{"compound": "Li2O", "space_group": "Fm-3m", "method": "DFT-PBEsol", "cell volume (Z = 4) [Å³]": 95.88}
{"compound": "In2CaTe4", "space_group": "Cccm, #66", "method": "r2SCAN+rVV10", "cell volume (28 atoms) [Å³]": 949.5}
{"compound": "CsKBe2O3", "space_group": "C2/m", "method": "DFT-r2SCAN", "cell volume (Z = 4) [Å³]": 505.1}
{"compound": "PZT 50/50", "space_group": "Cm, #8", "method": "MACE-MPA-0 (machine-learned potential)", "cell volume [Å³]": 287.8, "number of atoms in the cell": 20}
{"compound": "InHg2AgSe2S2", "space_group": "Cm, #8", "method": "DFT-PBEsol", "cell volume [Å³]": 842.6, "number of formula units Z": 4}
{"compound": "strontium stannate", "space_group": "R-3, #148", "method": "PET-OMAD-S (machine-learned potential)", "cell volume (hexagonal axes) [Å³]": 438.5, "number of formula units Z": 6, "volume per atom [Å³]": 14.62}
{"compound": "ZnMgS2", "space_group": "R3m, #160", "method": "DFT-r2SCAN", "cell volume (hexagonal axes) [Å³]": 252.5, "number of formula units Z": 3}
{"compound": "HfCd2O4", "space_group": "Pnma, #62", "method": "DFT-r2SCAN", "cell volume [Å³]": 360.4, "number of atoms in the cell": 28}
{"compound": "nickel(II) sulfide", "space_group": "R-3m, #166", "method": "BEEF-vdW", "cell volume (hexagonal axes) [Å³]": 207.2, "number of formula units Z": 6, "volume per atom [Å³]": 17.26}
{"compound": "AlB4N3P2", "space_group": "R3m, #160", "method": "PET-OMAD-S (machine-learned potential)", "cell volume (hexagonal axes, 30 atoms) [Å³]": 271.7}
{"compound": "KBe4SbO7", "space_group": "F-43m", "method": "DFT-r2SCAN", "cell volume [Å³]": 464.9, "number of atoms in the cell": 52, "volume per atom [Å³]": 8.940}
{"compound": "Na2SiSe3", "space_group": "Cmc2_1, #36", "method": "DFT-HSE06", "cell volume [Å³]": 670.6, "number of atoms in the cell": 24}
{"compound": "ordered Sn0.5Ge0.5O", "space_group": "P4mm, #99", "method": "rev-vdW-DF2", "cell volume [Å³]": 64.05, "number of atoms in the cell": 4, "volume per atom [Å³]": 16.01}
{"compound": "In4Ir6ScZr3", "space_group": "Pm, #6", "method": "DFT-PBEsol", "cell volume [Å³]": 258.3, "number of atoms in the cell": 14, "volume per atom [Å³]": 18.45}
{"compound": "Rh2Ga9", "space_group": "Pc", "method": "DFT-r2SCAN", "cell volume (22 atoms) [Å³]": 358.4, "volume per atom [Å³]": 16.29}
{"compound": "Rh12Sc2P7", "space_group": "P-6, #174", "method": "DFT-r2SCAN", "cell volume (Z = 1) [Å³]": 295.5}
{"compound": "HfAsN", "space_group": "P4/nmm, #129", "method": "DFT-PBEsol", "cell volume (6 atoms) [Å³]": 96.68}
{"compound": "BaSrMgS2I2", "space_group": "Cmmm", "method": "DFT-HSE06", "cell volume [Å³]": 862.1, "number of atoms in the cell": 28}
{"compound": "InCu2Ni2Pd", "space_group": "P3m1, #156", "method": "SevenNet-l3i5 (machine-learned potential)", "cell volume [Å³]": 81.38, "number of atoms in the cell": 6}
{"compound": "Ta3IrSb12O32", "space_group": "P1, #1", "method": "DFT-r2SCAN", "cell volume (Z = 1) [Å³]": 632.6}
{"compound": "AuSbO2", "space_group": "P2_1/m, #11", "method": "AM05", "cell volume [Å³]": 128.2, "number of formula units Z": 2}
{"compound": "AuCuAgI2Br2", "space_group": "C2, #5", "method": "DFT-r2SCAN", "cell volume [Å³]": 430.5, "number of atoms in the cell": 14}
{"compound": "B2 AlIr", "method": "CHGNet 0.3.0 (machine-learned potential)", "cell volume (Z = 1) [Å³]": 27.45}
{"compound": "Y2ON", "space_group": "I4_1/amd, #141", "method": "r2SCAN+rVV10", "cell volume [Å³]": 225.1, "number of formula units Z": 4}
{"compound": "HfRu6Ge4", "space_group": "P-6m2, #187", "method": "DFT-HSE06", "cell volume (Z = 1) [Å³]": 163.2}
{"compound": "BiGa2AsO8", "space_group": "Cmmm, #65", "method": "DFT-r2SCAN", "cell volume [Å³]": 253.7, "number of formula units Z": 2}
{"compound": "LiSc2Te4", "space_group": "C2/m", "method": "r2SCAN+rVV10", "cell volume [Å³]": 392.4, "number of atoms in the cell": 14}
{"compound": "La2Rb2S3", "space_group": "R-3m, #166", "method": "vdW-DF-cx", "cell volume (hexagonal axes) [Å³]": 705.4, "number of atoms in the cell": 21, "volume per atom [Å³]": 33.59}
{"compound": "CsScCl3", "space_group": "P63/mmc", "method": "r2SCAN+rVV10", "cell volume (Z = 2) [Å³]": 277.6}
{"compound": "strontium orthosilicate", "space_group": "Fddd, #70", "method": "rigid-ion Morse (force field)", "cell volume (56 atoms) [Å³]": 875.3}
{"compound": "PdMn3", "space_group": "P-6m2, #187", "method": "DFT-PBEsol", "remark": "doubtful", "cell volume (Z = 1) [Å³]": 46.26}
{"compound": "GaIn2Sc6N9", "space_group": "P-31m, #162", "method": "DFT-PBE", "cell volume [Å³]": 210.4, "number of formula units Z": 1, "volume per atom [Å³]": 11.69}